DFT results

Within r2SCAN+rVV10, tetragonal Ca2Sr2Sb2O in I4/mmm (for T = 600 K) is found to have a lattice thermal conductivity of 2.1 W/(m K), an isotopically pure lattice thermal conductivity of 2.1 W/(m K), a lattice thermal conductivity in 100 nm grains of 1.6 W/(m K), a lattice thermal diffusivity of 1.4 mm²/s, an isochoric heat capacity of 1.49 MJ/(m³ K) and a heat capacity weighted anharmonic linewidth percent of frequency of 6.7.